Simulation summary

HSE run on K₃Lu(O₂)₃ [R32] finished: volume of the conventional unit cell (hexagonal axes) = 983.1 Å³, number of atoms in the cell = 30
LDA run on TiInO₃ [R3c] finished: volume of the conventional unit cell (hexagonal axes, 30 atoms) = 331.4 Å³, volume per atom = 11.05 Å³
GGA-PBEsol run on LiYbAg₂P₂ [P3̄m1] finished: volume of the conventional unit cell = 100.4 Å³, number of atoms in the cell = 6, volume per atom = 16.73 Å³
r²SCAN+rVV10 run on Cd3S2Te [P3m1] finished: volume of the conventional unit cell (6 atoms) = 167.9 Å³
r²SCAN+rVV10 run on Ru₂VIn [Fm3̄m] finished: volume of the conventional unit cell (Z = 4) = 234.7 Å³
r²SCAN run on CdH₂ [Pbcn] finished: volume of the conventional unit cell = 138.8 Å³, number of formula units Z = 4
HSEsol run on PbVO₂(SeO₃)F [Pbca] finished: volume of the conventional unit cell = 1018 Å³, number of atoms in the cell = 72
r²SCAN+rVV10 run on vacancy-ordered double perovskite Cs₂SnBr₆ [Fm3̄m] finished: volume of the conventional unit cell = 1252 Å³, number of formula units Z = 4
MACE-MPA-0 (machine-learned potential) run on PtSbS [P2₁3] finished: volume of the conventional unit cell (Z = 4) = 243.9 Å³
r²SCAN run on ZnN₆ [C2] finished: volume of the conventional unit cell = 390.4 Å³, number of atoms in the cell = 28
MACE-MPA-0 (machine-learned potential) run on GdInS2 [R-3m] finished: volume of the conventional unit cell (hexagonal axes, Z = 3) = 322.7 Å³
r²SCAN run on alpha-BiB3O6 [C2] finished: volume of the conventional unit cell = 227.4 Å³, number of formula units Z = 2, volume per atom = 11.37 Å³